We ran r²SCAN+D4 on scandium oxyiodide (Pmmn, no. 59) and found that its minimum eigenvalue of the hole effective-mass tensor is 0.37 m_0, its vertical energy spacing from the valence band edge to the next band below is 0.05 eV and its average in-plane hole effective mass is 0.61 m_0.
When boron thiophosphate (I222, no. 23) is calculated with rev-vdW-DF2, the chain–chain binding energy E_bind is 120 meV/Å.